Simulation summary

Q: What does r²SCAN+rVV10 give for MnTe2 [R-3m]?
A: The Mn 3d PDOS per atom integrated over occupied states is 5.5, the manganese 3d band centre (filled states only, Fermi level at zero) is -3.47 eV, the Te 5s PDOS per atom integrated over occupied states is 1.9, the tellurium 5s band centre (filled states only, Fermi level at zero) is -11.32 eV, the Te 5p PDOS per atom integrated over occupied states is 4.4 and the tellurium 5p band centre (filled states only, Fermi level at zero) is -2.91 eV.

Task: estimate the PBEsol+SOC result for HoSe [I4/mmm] (+2% uniaxial strain along [100]).
Answer: near-Fermi-level density of states (DOS, window half-width ≈ 0.4 eV) 2.392 states/eV per atom, maximum local spin moment 3.261 Bohr magnetons and maximum absolute m_orb over all atomic sites 3.925 Bohr magnetons

Q: What does r²SCAN+U give for MgTi3V5O16 [P1, no. 1]?
A: The valence band edge splitting ΔE_v between spin channels is 0.29 eV and the spin splitting between the conduction band edges is 0.47 eV.

Task: estimate the r2SCAN result for CaCo4As12 [Im-3, no. 204].
Answer: logarithmic derivative of the magnetic moment with respect to volume 1.40 and bulk modulus B 116 GPa